Calculated properties

DFT (r2SCAN) predicts that Sc4TiAl5 (P4/mmm) has an ωp of 2.79 eV, a square root of the mean-square Fermi velocity of 3.98 ×10⁵ m/s, a ρλ of 26.7 ×10⁻¹⁶ Ω m², a lowest Drude plasma frequency of 2.35 eV, a highest plasma frequency ωp in any direction of 2.99 eV and a resistivity scaling figure of merit ρλ for the best axis of 23.6 ×10⁻¹⁶ Ω m².

DFT (r2SCAN) gives SrPt2Au4 (I4/mmm) an ωp of 4.27 eV, a square root of the mean-square Fermi velocity of 5.79 ×10⁵ m/s, a ρλ of 16.9 ×10⁻¹⁶ Ω m², a lowest Drude plasma frequency of 3.09 eV, a highest plasma frequency ωp in any direction of 4.75 eV and a resistivity scaling figure of merit ρλ for the best axis of 14.1 ×10⁻¹⁶ Ω m².

DFT (r2SCAN) predicts that Y5Ag4Al (P4/mmm) has an ωp of 3.62 eV, a square root of the mean-square Fermi velocity of 4.70 ×10⁵ m/s, a ρλ of 18.7 ×10⁻¹⁶ Ω m², a lowest Drude plasma frequency of 2.47 eV, a highest plasma frequency ωp in any direction of 4.08 eV and a resistivity scaling figure of merit ρλ for the best axis of 15.3 ×10⁻¹⁶ Ω m².

DFT (r2SCAN) gives Ca3Ni4Si4 (Immm) an ωp of 3.94 eV, a square root of the mean-square Fermi velocity of 4.80 ×10⁵ m/s, a ρλ of 15.8 ×10⁻¹⁶ Ω m², a lowest Drude plasma frequency of 2.61 eV, a highest plasma frequency ωp in any direction of 4.84 eV and a resistivity scaling figure of merit ρλ for the best axis of 10.9 ×10⁻¹⁶ Ω m².